PET-OMAD-S (machine-learned potential) predicts that orthorhombic Sc1 Si1 (Pnma, orthorhombic) has a lowest optical phonon frequency at Γ (imaginary shown as negative) of 152.0 1/cm, a mean linear expansion coefficient α at room temperature of 11.65 ×10⁻⁶ K⁻¹, a Grüneisen parameter at room temperature of 1.735, a molar heat capacity at constant pressure and 300 K of 44.30 J/(mol K) and an entropy S at T = 298.15 K of 44.78 J/(mol K). Experiment gives Sc1 Si1 (Cmcm) a linear thermal expansion coefficient of 9.4 10⁻⁶/K (293 to 853 K).
PET-OMAD-S (machine-learned potential) predicts that TiNbRu2 (Fm-3m) has a lowest optical phonon frequency at Γ (imaginary shown as negative) of 180.2 1/cm, a mean linear expansion coefficient α at room temperature of 7.522 ×10⁻⁶ K⁻¹, a Grüneisen parameter at room temperature of 1.935, a molar heat capacity at constant pressure and 300 K of 94.92 J/(mol K) and an entropy S at T = 298.15 K of 124.56 J/(mol K).
DFT (PBEsol) predicts that cubic O1 Y4 (Pm-3m, cubic) has a lowest optical phonon frequency at Γ (imaginary shown as negative) of 145.9 1/cm, a mean linear expansion coefficient α at room temperature of 13.94 ×10⁻⁶ K⁻¹, a Grüneisen parameter at room temperature of 1.585, a molar heat capacity at constant pressure and 300 K of 124.70 J/(mol K) and an entropy S at T = 298.15 K of 183.30 J/(mol K).
PET-OMAD-S (machine-learned potential) predicts that MoPd (Pmma) has a lowest optical phonon frequency at Γ (imaginary shown as negative) of 92.33 1/cm, a mean linear expansion coefficient α at room temperature of 7.946 ×10⁻⁶ K⁻¹, a Grüneisen parameter at room temperature of 2.227, a molar heat capacity at constant pressure and 300 K of 47.82 J/(mol K) and an entropy S at T = 298.15 K of 63.02 J/(mol K).
DFT (PBEsol) gives hexagonal Ag3 Ga1 (P-6m2, hexagonal) a lowest optical phonon frequency at Γ (imaginary shown as negative) of 56.79 1/cm, a mean linear expansion coefficient α at room temperature of 18.97 ×10⁻⁶ K⁻¹, a CTE perpendicular to c at room temperature of 18.89 ×10⁻⁶ K⁻¹, a linear expansion coefficient α∥c at room temperature of 19.14 ×10⁻⁶ K⁻¹, a Grüneisen parameter at room temperature of 2.520 and a molar heat capacity at constant pressure and 300 K of 102.08 J/(mol K).
DFT (r2SCAN) gives Be2Si2P3As (C2) a lowest optical phonon frequency at Γ (imaginary shown as negative) of 169.0 1/cm, a mean linear expansion coefficient α at room temperature of 4.498 ×10⁻⁶ K⁻¹, a Grüneisen parameter at room temperature of 0.703, a molar heat capacity at constant pressure and 300 K of 153.20 J/(mol K) and an entropy S at T = 298.15 K of 140.80 J/(mol K).
DFT (PBEsol) gives rammelsbergite (NiAs2) (Pnnm) a lowest optical phonon frequency at Γ (imaginary shown as negative) of 117.1 1/cm, a mean linear expansion coefficient α at room temperature of 8.873 ×10⁻⁶ K⁻¹, a Grüneisen parameter at room temperature of 1.427, a molar heat capacity at constant pressure and 300 K of 70.74 J/(mol K) and an entropy S at T = 298.15 K of 89.16 J/(mol K).
PET-OMAD-S (machine-learned potential) gives tetragonal Hg1 Rb2 Sn1 Te4 (I-42m, tetragonal) a lowest optical phonon frequency at Γ (imaginary shown as negative) of 25.30 1/cm, a mean linear expansion coefficient α at room temperature of 33.63 ×10⁻⁶ K⁻¹, a CTE perpendicular to c at room temperature of 27.79 ×10⁻⁶ K⁻¹, a linear expansion coefficient α∥c at room temperature of 45.30 ×10⁻⁶ K⁻¹, a Grüneisen parameter at room temperature of 1.369 and a molar heat capacity at constant pressure and 300 K of 204.32 J/(mol K).
DFT (r2SCAN) predicts that RhPt3 (P4/mmm) has a lowest optical phonon frequency at Γ (imaginary shown as negative) of 79.38 1/cm, a mean linear expansion coefficient α at room temperature of 8.873 ×10⁻⁶ K⁻¹, a Grüneisen parameter at room temperature of 2.609, a molar heat capacity at constant pressure and 300 K of 103.00 J/(mol K) and an entropy S at T = 298.15 K of 158.20 J/(mol K).
DFT (r2SCAN) gives monoclinic N2 O1 Si1 Ti1 (Cc, monoclinic) a lowest optical phonon frequency at Γ (imaginary shown as negative) of 150.5 1/cm, a mean linear expansion coefficient α at room temperature of -1.611 ×10⁻⁶ K⁻¹, a Grüneisen parameter at room temperature of -0.285, a molar heat capacity at constant pressure and 300 K of 78.20 J/(mol K) and an entropy S at T = 298.15 K of 68.10 J/(mol K).
DFT (r2SCAN) predicts that tetragonal Al4 As2 Bi3 Ga1 (I-4m2, tetragonal) has a lowest optical phonon frequency at Γ (imaginary shown as negative) of 35.59 1/cm, a mean linear expansion coefficient α at room temperature of 4.794 ×10⁻⁶ K⁻¹, a Grüneisen parameter at room temperature of 0.573, a molar heat capacity at constant pressure and 300 K of 230.3 J/(mol K) and an entropy S at T = 298.15 K of 355.7 J/(mol K).
DFT (PBEsol) predicts that Sc2InN3 (P21/m) has a lowest optical phonon frequency at Γ (imaginary shown as negative) of 111.4 1/cm, a mean linear expansion coefficient α at room temperature of 8.849 ×10⁻⁶ K⁻¹, a Grüneisen parameter at room temperature of 1.894, a molar heat capacity at constant pressure and 300 K of 120.48 J/(mol K) and an entropy S at T = 298.15 K of 113.28 J/(mol K).
DFT (r2SCAN) gives orthorhombic Rh1 Si1 Zr1 (Pnma, orthorhombic) a lowest optical phonon frequency at Γ (imaginary shown as negative) of 120.7 1/cm, a mean linear expansion coefficient α at room temperature of 7.591 ×10⁻⁶ K⁻¹, a Grüneisen parameter at room temperature of 1.829, a molar heat capacity at constant pressure and 300 K of 69.78 J/(mol K) and an entropy S at T = 298.15 K of 84.42 J/(mol K).
PET-OMAD-S (machine-learned potential) predicts that cubic Ir2 Mg1 Ti1 (Fm-3m, cubic) has a lowest optical phonon frequency at Γ (imaginary shown as negative) of 165.6 1/cm, a mean linear expansion coefficient α at room temperature of 7.964 ×10⁻⁶ K⁻¹, a Grüneisen parameter at room temperature of 1.867, a molar heat capacity at constant pressure and 300 K of 91.44 J/(mol K) and an entropy S at T = 298.15 K of 113.36 J/(mol K).
DFT (PBEsol) predicts that tetragonal Cd4 Mg1 Te5 (I-4m2, tetragonal) has a lowest optical phonon frequency at Γ (imaginary shown as negative) of 27.99 1/cm, a mean linear expansion coefficient α at room temperature of 3.987 ×10⁻⁶ K⁻¹, a Grüneisen parameter at room temperature of 0.409, a molar heat capacity at constant pressure and 300 K of 242.1 J/(mol K) and an entropy S at T = 298.15 K of 465.5 J/(mol K).
PET-OMAD-S (machine-learned potential) gives cubic Nb3 W5 (Im-3m, cubic) a lowest optical phonon frequency at Γ (imaginary shown as negative) of 136.5 1/cm, a mean linear expansion coefficient α at room temperature of 5.489 ×10⁻⁶ K⁻¹, a Grüneisen parameter at room temperature of 1.632, a molar heat capacity at constant pressure and 300 K of 190.32 J/(mol K) and an entropy S at T = 298.15 K of 262.64 J/(mol K).
DFT (r2SCAN) gives half-Heusler NbIrGe a lowest optical phonon frequency at Γ (imaginary shown as negative) of 200.0 1/cm, a mean linear expansion coefficient α at room temperature of 5.501 ×10⁻⁶ K⁻¹, a Grüneisen parameter at room temperature of 1.586, a molar heat capacity at constant pressure and 300 K of 70.26 J/(mol K) and an entropy S at T = 298.15 K of 90.42 J/(mol K).
DFT (PBEsol) gives TaRuAs (F-43m) a lowest optical phonon frequency at Γ (imaginary shown as negative) of 180.6 1/cm, a mean linear expansion coefficient α at room temperature of 5.628 ×10⁻⁶ K⁻¹, a Grüneisen parameter at room temperature of 1.584, a molar heat capacity at constant pressure and 300 K of 70.29 J/(mol K), an entropy S at T = 298.15 K of 90.96 J/(mol K) and a ne − no of 0.000.
DFT (r2SCAN) predicts that half-Heusler TiRhBi has a lowest optical phonon frequency at Γ (imaginary shown as negative) of 179.1 1/cm, a mean linear expansion coefficient α at room temperature of 8.199 ×10⁻⁶ K⁻¹, a Grüneisen parameter at room temperature of 1.752, a molar heat capacity at constant pressure and 300 K of 71.61 J/(mol K) and an entropy S at T = 298.15 K of 103.32 J/(mol K).
PET-OMAD-S (machine-learned potential) predicts that Mg6Ga2N (Fm-3m) has a lowest optical phonon frequency at Γ (imaginary shown as negative) of 79.32 1/cm, a mean linear expansion coefficient α at room temperature of 19.06 ×10⁻⁶ K⁻¹, a Grüneisen parameter at room temperature of 1.472, a molar heat capacity at constant pressure and 300 K of 207.45 J/(mol K) and an entropy S at T = 298.15 K of 262.44 J/(mol K).
DFT (PBEsol) predicts that cubic As2 Ga1 (Pa-3, cubic) has a lowest optical phonon frequency at Γ (imaginary shown as negative) of 59.39 1/cm, a mean linear expansion coefficient α at room temperature of 12.20 ×10⁻⁶ K⁻¹, a Grüneisen parameter at room temperature of 1.304, a molar heat capacity at constant pressure and 300 K of 73.62 J/(mol K) and an entropy S at T = 298.15 K of 115.98 J/(mol K).
DFT (PBEsol) predicts that orthorhombic Al1 C4 Hf2 Ta1 (Pmmm, orthorhombic) has a lowest optical phonon frequency at Γ (imaginary shown as negative) of 71.27 1/cm, a mean linear expansion coefficient α at room temperature of 7.361 ×10⁻⁶ K⁻¹, a Grüneisen parameter at room temperature of 2.023, a molar heat capacity at constant pressure and 300 K of 152.00 J/(mol K) and an entropy S at T = 298.15 K of 154.24 J/(mol K).
PET-OMAD-S (machine-learned potential) gives Pt2CuAl (P4/mmm) a lowest optical phonon frequency at Γ (imaginary shown as negative) of 98.16 1/cm, a mean linear expansion coefficient α at room temperature of 9.931 ×10⁻⁶ K⁻¹, a Grüneisen parameter at room temperature of 2.063, a molar heat capacity at constant pressure and 300 K of 95.56 J/(mol K) and an entropy S at T = 298.15 K of 136.68 J/(mol K).
DFT (r2SCAN) predicts that cubic Al1 Ca3 O1 (Pm-3m, cubic) has a lowest optical phonon frequency at Γ (imaginary shown as negative) of 148.3 1/cm, a mean linear expansion coefficient α at room temperature of 14.61 ×10⁻⁶ K⁻¹, a Grüneisen parameter at room temperature of 1.396, a molar heat capacity at constant pressure and 300 K of 118.80 J/(mol K) and an entropy S at T = 298.15 K of 146.10 J/(mol K).
DFT (r2SCAN) predicts that monoclinic Ag1 Ga1 S2 (Cc, monoclinic) has a lowest optical phonon frequency at Γ (imaginary shown as negative) of 32.59 1/cm, a mean linear expansion coefficient α at room temperature of 6.230 ×10⁻⁶ K⁻¹, a Grüneisen parameter at room temperature of 0.724, a molar heat capacity at constant pressure and 300 K of 91.20 J/(mol K) and an entropy S at T = 298.15 K of 137.12 J/(mol K). When Ag1 Ga1 S2 (I-42d) is measured, the heat capacity is 97.6 J/(mol K) (292 K) and the standard entropy is 145.1 J/(mol K) (298 K, EMF). When Ag1 Ga1 S2 (chalcopyrite, I-42d) is measured, the linear thermal expansion coefficient is 3.33 10⁻⁶/K (301 K, average over axes, X-ray powder diffraction).
DFT (PBEsol) gives trigonal Si5 Sn1 (P3m1, trigonal) a lowest optical phonon frequency at Γ (imaginary shown as negative) of 65.88 1/cm, a mean linear expansion coefficient α at room temperature of 2.517 ×10⁻⁶ K⁻¹, a CTE perpendicular to c at room temperature of 2.353 ×10⁻⁶ K⁻¹, a linear expansion coefficient α∥c at room temperature of 2.846 ×10⁻⁶ K⁻¹, a Grüneisen parameter at room temperature of 0.383 and a molar heat capacity at constant pressure and 300 K of 125.64 J/(mol K).
DFT-LDA predicts that MgZrIrIn (F-43m) has a lowest optical phonon frequency at Γ (imaginary shown as negative) of 134.6 1/cm, a direction-averaged optical dielectric constant of 20.09, a mean linear expansion coefficient α at room temperature of 9.733 ×10⁻⁶ K⁻¹, a Grüneisen parameter at room temperature of 1.977, a molar heat capacity at constant pressure and 300 K of 94.76 J/(mol K) and an entropy S at T = 298.15 K of 133.08 J/(mol K).
DFT (r2SCAN) predicts that rhombohedral O3 Sc1 Y1 (R-3, rhombohedral) has a lowest optical phonon frequency at Γ (imaginary shown as negative) of 168.1 1/cm, a mean linear expansion coefficient α at room temperature of 5.880 ×10⁻⁶ K⁻¹, a Grüneisen parameter at room temperature of 1.148, a molar heat capacity at constant pressure and 300 K of 99.30 J/(mol K) and an entropy S at T = 298.15 K of 92.45 J/(mol K).
DFT (PBEsol) gives tetragonal Al5 As2 P3 (I-4m2, tetragonal) a lowest optical phonon frequency at Γ (imaginary shown as negative) of 76.71 1/cm, a direction-averaged optical dielectric constant of 8.794, a mean linear expansion coefficient α at room temperature of 2.673 ×10⁻⁶ K⁻¹, a Grüneisen parameter at room temperature of 0.393, a molar heat capacity at constant pressure and 300 K of 212.5 J/(mol K) and an entropy S at T = 298.15 K of 245.6 J/(mol K).
DFT (PBEsol) predicts that BeCdSSe (Pmm2) has a lowest optical phonon frequency at Γ (imaginary shown as negative) of 83.48 1/cm, a direction-averaged optical dielectric constant of 6.517, a mean linear expansion coefficient α at room temperature of 6.578 ×10⁻⁶ K⁻¹, a Grüneisen parameter at room temperature of 0.772, a molar heat capacity at constant pressure and 300 K of 87.52 J/(mol K) and an entropy S at T = 298.15 K of 117.08 J/(mol K).
PET-OMAD-S (machine-learned potential) predicts that cubic Co2 Ge1 Li1 (Fm-3m, cubic) has a lowest optical phonon frequency at Γ (imaginary shown as negative) of 231.6 1/cm, a mean linear expansion coefficient α at room temperature of 10.79 ×10⁻⁶ K⁻¹, a Grüneisen parameter at room temperature of 1.599, a molar heat capacity at constant pressure and 300 K of 85.84 J/(mol K) and an entropy S at T = 298.15 K of 91.04 J/(mol K).
PET-OMAD-S (machine-learned potential) gives tetragonal As1 Si1 Ta1 (P4/nmm, tetragonal) a lowest optical phonon frequency at Γ (imaginary shown as negative) of 103.4 1/cm, a mean linear expansion coefficient α at room temperature of 8.309 ×10⁻⁶ K⁻¹, a CTE perpendicular to c at room temperature of 8.846 ×10⁻⁶ K⁻¹, a linear expansion coefficient α∥c at room temperature of 7.234 ×10⁻⁶ K⁻¹, a Grüneisen parameter at room temperature of 1.718 and a molar heat capacity at constant pressure and 300 K of 68.07 J/(mol K).